Simulation summary

monoclinic As1 Cu1 In1 O5 (space group P2$_1$/c) | r2SCAN+rVV10 | density ρ: 5.71 g/cm³ | E$_{compound}$ − E$_{competing}$ phases: 57 meV atom⁻¹ | cohesive energy of the solid: 4.41 eV per atom
monoclinic potassium titanium vanadium chloride (KTiVCl$_6$) (space group C2/c) | r2SCAN+U+rVV10 | number of electrons in occupied 3p states per Cl atom: 5.5 | normalized first moment of the occupied Cl 3p projected density of states about the VBM: -3.67 eV
tetragonal silver tin antimonide (Ag$_5$SnSb) (space group P4/mmm) | r2SCAN | heat of formation: 0.1 eV per atom
cubic Ba1 Fe1 O6 Sc1 Sr1 (space group F-43m) | AM05 (remark: not the ground state) | max. atomic spin moment m$_s$: 2.272 μ_B
tetragonal Ca-Ni-Cu-Ga compound CaNiCuGa$_2$ (space group I-4m2) | r2SCAN | density of states at the Fermi level: 0.51 per eV per atom
monoclinic C2 La2 Se1 (space group C2/c) | r2SCAN (remark: metallic, and in good metals electrons carry most of the heat) | B/G ratio: 2.32 | speed of sound (longitudinal): 4.49 km/s | sound velocity v$_T$ (shear mode): 2.35 km/s | mean sound velocity v$_m$: 2.63 km/s | T$_D$: 280 K | minimal lattice thermal conductivity (k$_{min}$): 0.65 W/mK
monoclinic copper nickel oxide (Cu$_2$NiO$_2$) (space group C2/c) | HSE06 | calculated E$_g$ (direct): 1.94 eV
Hf0.25Mg0.75B2 (space group P6/mmm), random alloy | r2SCAN | E$_{mix}$: 23.3 meV atom⁻¹ | regular solution parameter Ω: 0.373 eV per shared site | density ρ: 4.84 g/cm³ | excess volume relative to Vegard's law: 0.3 %